Calculated properties

Compound  Symmetry  Method  Poisson's ratio (Voigt–Reuss–Hill average)  Longitudinal sound speed in the polycrystalline material [km/s]  Transverse elastic wave velocity in the polycrystal [km/s]  θ_D from the mean sound velocity [K]
Hf3TaO  Pm-3m  HSE  0.262  4.664  2.649  337.5
Li₉NTe₃  Pm3̄m, cubic  BEEF-vdW  0.199  4.636  2.841  360.4